[r²SCAN shifted to the HSE06 gap + spin-orbit coupling] Sn₂UPbS₆ in R3: theoretical onset–gap separation (E_onset − E_gap) = 0.28 eV, direct absorption edge (α = 10 μm⁻¹) = 1.45 eV, α at 589 nm (direct transitions only) = 30 per μm, ideal solar cell efficiency η (thickness L = 0.5 μm, direct absorption) = 24.7 %
[r2SCAN] CrK₂Cl₂Br₂ in I4/mmm: E_f = -1.80 eV atom⁻¹
[r²SCAN + spin-orbit coupling] C40 WSi₂ (remark: The undoped crystal's own electrons and holes change the coefficient by 10 μV/K or more up to 10¹⁹ per cm³ at 300 K, up to 10²⁰ at 600 K and up to 10²⁰ at 900 K, and the second set's often at heavier doping and lower temperature too. Those values, of which some even have their sign reversed, hang on the gap, and on giving electrons and holes the same relaxation time. HSE06 gives these bands a gap of 0.41 eV): S (undoped, τ ∝ 1/DOS, 300 K) = -65 μV/K, S (undoped, τ ∝ 1/DOS, 600 K) = -16 μV/K, S (undoped, τ ∝ 1/DOS, 900 K) = 22 μV/K
[PBEsol] ThLi₂K₂O₄ in C2/m, -0.75% biaxial strain in the (001) plane: maximum first-shell Li–neighbour separation r_max = 2.095 Å, out-of-plane strain normal to (001) = 0.377 %
[HSE06] CoTi in Pm3̄m, -3.6% uniaxial strain along [111], other dimensions held (remark: doubtful): maximum spin magnetic moment on a single atom = 1.531 Bohr magnetons
[r2SCAN] Ag₄Ca₃Ge₄ in Immm: theoretical band gap = 0.00 eV
[r2SCAN] BaSr4Ca2 in C2/m: EFG asymmetry parameter η at the Ba site = 0.26, EFG asymmetry parameter η at the Ca site = 0.24
[r2SCAN] Sc₃CS₂ in Immm, (001) slab, terminated by S over Sc: surface energy per unit area = 0.87 J m⁻²
[r2SCAN] Ga₂In₂Zn in R3̄m: free-carrier plasma frequency = 9.72 eV, root-mean-square Fermi velocity = 13.8 ×10⁵ m/s, product of electrical resistivity ρ and carrier mean free path λ = 7.46 ×10⁻¹⁶ Ω m², minimum plasma frequency = 9.65 eV, ħω_p (max) = 9.86 eV, product of bulk resistivity and mean free path (ρ0λ) along the optimal axis = 7.17 ×10⁻¹⁶ Ω m²
[r2SCAN] Ag₄Mg₅Ba₂ in Fmmm: first-neighbor distance r(Mg–Ag) = 2.71 Å, first-neighbor distance r(Ba–Ag) = 3.57 Å
[PBEsol] AlZn₂Mo in I4/mmm: E_f = -0.05 eV atom⁻¹
[r²SCAN+rVV10] a-Sb₂₃Te₆₇Se₁₀ (remark: a learned potential made the glass): constant-volume specific heat (harmonic approximation, 500 K) = 0.204 J/g·K, constant-volume specific heat (harmonic approximation, 600 K) = 0.204 J/g·K